Calculated properties

Q: What does r2SCAN+rVV10 give for wurtzite MgSe [P63mc]?
A: The gravimetric heat capacity (T = 300 K) is 0.445 J g⁻¹ K⁻¹.

Q: What does DFT-r2SCAN give for zirconium oxide [#29]?
A: The gravimetric heat capacity (T = 300 K) is 0.466 J g⁻¹ K⁻¹.

Task: estimate the DFT-r2SCAN result for lanthanum zirconium oxide [#227].
Answer: gravimetric heat capacity (T = 300 K) 0.397 J g⁻¹ K⁻¹

Q: What does DFT-r2SCAN give for MnB4 [Pnnm]?
A: The gravimetric heat capacity (T = 300 K) is 0.722 J g⁻¹ K⁻¹.

Q: What does DFT-r2SCAN give for SrBi2O6 (strontium bismuth oxide) [#162]?
A: The gravimetric heat capacity (T = 300 K) is 0.301 J g⁻¹ K⁻¹.

Q: What does DFT-r2SCAN give for ZnIn2SnO6 (zinc indium tin oxide) [#146]?
A: The gravimetric heat capacity (T = 300 K) is 0.391 J g⁻¹ K⁻¹.